Simulation summary

| Formula | Space group | Method | Unit cell volume (324 atoms) [Å³] |
|---|---|---|---|
| SrCa26F54 | Fm-3m | DFT (r2SCAN) | 4368 |